First-principles data

When NbCr4Al3 in P4/mmm, #123 is calculated with DFT (r2SCAN), the cell volume is 115.3 Å³ and the number of formula units Z is 1.
When ThSi2PoO8 in I-4m2, #119 is calculated with DFT (r2SCAN), the cell volume (Z = 2) is 311.3 Å³ and the volume per atom is 12.97 Å³.
When ordered LaPtSb0.75As0.25 in Imm2, #44 is calculated with hybrid DFT (HSE06), the cell volume is 588.9 Å³ and the number of atoms in the cell is 24.
We ran HSEsol on InGa4PAs4 in R3m, #160 and found that its cell volume (hexagonal axes) is 685.0 Å³ and its number of formula units Z is 3.
We ran DFT (PBEsol) on Al2AsP in R3m, #160 and found that its cell volume (hexagonal axes) is 259.9 Å³ and its number of formula units Z is 3.
When AlB2-type CrB2 is calculated with DFT (LDA) (remark: doubtful), the cell volume (Z = 1) is 21.49 Å³ and the volume per atom is 7.164 Å³.
We ran DFT (r2SCAN) on Rb2PbZnS4 in I-42m, #121 and found that its cell volume (Z = 2) is 433.4 Å³.
When Ba2AsCl in R-3m, #166 is calculated with r2SCAN+rVV10, the cell volume (hexagonal axes, Z = 3) is 430.6 Å³.
When AlGa3Sb2As2 in Amm2, #38 is calculated with DFT (PBEsol) (remark: doubtful: two programs disagree under PBEsol), the cell volume is 435.2 Å³ and the number of formula units Z is 2.
We ran DFT (r2SCAN) on ZrVO3(AsO4) in R3 and found that its cell volume (hexagonal axes) is 546.9 Å³ and its number of formula units Z is 3.
We ran SevenNet-0 (machine-learned potential) on Pr2BiO2 in I4/mmm, #139 and found that its cell volume (Z = 2) is 233.2 Å³ and its volume per atom is 23.32 Å³.
When Zr4SiC2S in P-6m2, #187 is calculated with DFT (PBEsol), the cell volume is 123.4 Å³ and the number of atoms in the cell is 8.
We ran PET-OMat-S (machine-learned potential) on TiVO4 in Pc, #7 and found that its cell volume is 126.6 Å³ and its number of atoms in the cell is 12.
When L12 NiPt3 in Pm-3m, #221 is calculated with MACE-MPA-0 (machine-learned potential), the cell volume (4 atoms) is 58.49 Å³.
We ran r2SCAN+rVV10 on MgZnO2 in P3m1, #156 and found that its cell volume is 46.87 Å³ and its number of formula units Z is 1.
When ε-Ag3Sn in Pmmn is calculated with DFT (r2SCAN), the cell volume (8 atoms) is 150.6 Å³ and the volume per atom is 18.83 Å³.
When YAl3N4 in Cm, #8 is calculated with MACE-MPA-0 (machine-learned potential), the cell volume (16 atoms) is 200.8 Å³.
We ran mBEEF on YNiAs in P6_3/mmc, #194 and found that its cell volume is 108.2 Å³, its number of atoms in the cell is 6 and its volume per atom is 18.03 Å³.
We ran DFT (PBEsol) on Co2FeGa in Fm-3m, #225 and found that its cell volume (Z = 4) is 179.0 Å³ and its volume per atom is 11.19 Å³.
We ran DFT (LDA) on ZrSSe in P-3m1, #164 and found that its cell volume (Z = 2) is 133.9 Å³.
When Cr3Ni2 in P4/mmm, #123 is calculated with DFT (LDA) (remark: doubtful: it relaxed to a cell whose proportions differ from the given one's by over 8%), the cell volume is 107.0 Å³ and the number of atoms in the cell is 10.
When Sr2Rh4NiBi3 in P-4m2, #115 is calculated with DFT (PBEsol), the cell volume is 215.7 Å³ and the number of atoms in the cell is 10.
We ran hybrid DFT (HSE06) on Mo2Ge in I4/mcm, #140 and found that its cell volume (Z = 4) is 181.2 Å³.
When pyrite-type NiS2 in Pa-3, #205 is calculated with MACE-MPA-0 (machine-learned potential), the cell volume (Z = 4) is 176.9 Å³ and the volume per atom is 14.74 Å³.
When Ba4AsCl5 in Immm, #71 is calculated with PET-OMat-S (machine-learned potential), the cell volume (20 atoms) is 753.1 Å³.
When YC in P63/mmc is calculated with hybrid DFT (HSE06), the cell volume is 66.49 Å³ and the number of atoms in the cell is 4.
When Ga4AlAs5 in Cm is calculated with MACE-MPA-0 (machine-learned potential), the cell volume is 471.5 Å³, the number of atoms in the cell is 20 and the volume per atom is 23.58 Å³.
We ran hybrid DFT (HSE06) on CsRbThSrS4 in P2/m, #10 and found that its cell volume is 252.2 Å³ and its number of atoms in the cell is 8.
We ran PET-MAD-S 1.6 (machine-learned potential) on HfAl in P4/mmm, #123 and found that its cell volume (2 atoms) is 36.82 Å³ and its volume per atom is 18.41 Å³.
We ran DFT (r2SCAN) on CaCuZn3 in Cmcm, #63 and found that its cell volume is 343.4 Å³ and its number of formula units Z is 4.
When MgNi2O3 in Immm, #71 is calculated with r2SCAN+U, the cell volume (Z = 2) is 110.2 Å³.
We ran DFT (r2SCAN) on ScAlB3 in R-3m, #166 and found that its cell volume (hexagonal axes, 30 atoms) is 306.9 Å³.